Calculated properties

BaYCo4P4 in P4/mmm by r²SCAN → volume of the conventional unit cell 158.9 Å³, number of atoms in the cell 10
Y2CdAg in Fm-3m by PET-OMAD-S (machine-learned potential) → volume of the conventional unit cell 384.2 Å³, number of formula units Z 4, volume per atom 24.01 Å³
ZrNb2ReS8 in P3m1 by vdW-DF3-opt2 → volume of the conventional unit cell (12 atoms) 234.0 Å³, volume per atom 19.50 Å³
RuBe2 in P63/mmc by r²SCAN → volume of the conventional unit cell (Z = 4) 113.5 Å³